1. monoclinic Ca3O9Si2Zr in P21/c, Co_Zr: r2SCAN with HSE06 band edges FWHM at 300 K of the luminescence from hole capture by a centre of charge -2 0.71 eV
2. Hf2Ru3Al in P4/mmm: DFT-r2SCAN ε_2 at 0.5 eV excluding the intraband (Drude) term 21, ε_2 at 0.75 eV excluding the intraband (Drude) term 7.1, ε_2 at 1 eV excluding the intraband (Drude) term 6.4, ε_2 at 1.25 eV excluding the intraband (Drude) term 9.3, ε_2 at 1.5 eV excluding the intraband (Drude) term 14, ε_2 at 2 eV excluding the intraband (Drude) term 15